| Formula | Symmetry | Functional | Result |
|---|---|---|---|
| Cs1 Se5 Ta20 Te3 | Cm | r²SCAN+rVV10 | cell volume V (58 atoms) 1357 Å³ |
| Au2 Pt3 Ti1 | Cmmm | EAM (force field) | cell volume V (12 atoms) 193.5 Å³ |
| Ge1 In2 S1 | Pmm2 | r²SCAN | volume of the unit cell 111.2 Å³; number of formula units Z 1 |
| KPa2O5F | P4/mmm | r²SCAN | unit cell volume (9 atoms) 164.3 Å³ |
| Ag2 Al1 Sc4 Tl1 | R-3m | r²SCAN | unit-cell volume (hexagonal axes, Z = 3) 497.9 Å³ |
| La4Zn2O | I4/mmm | HSE12s | unit cell volume (Z = 2) 383.1 Å³ |
| YSAG (Y3Sc2Al3O12) | - | r²SCAN | unit-cell volume (Z = 8) 1875 Å³ |
| Al3 As4 B1 | P-43m | GGA-PBE | unit cell volume 167.7 Å³; number of formula units Z 1; volume per atom 20.96 Å³ |